First-principles data

According to r2SCAN+rVV10, Na(110) on NiSi(011) (MnP structure) has an interfacial cleavage energy of 1.53 J m-2, a Wad (capped at 2γ_metal) of 0.53 J m-2, an angle of contact of 0 ° and a separation between the metal and substrate slabs of 1.83 Å.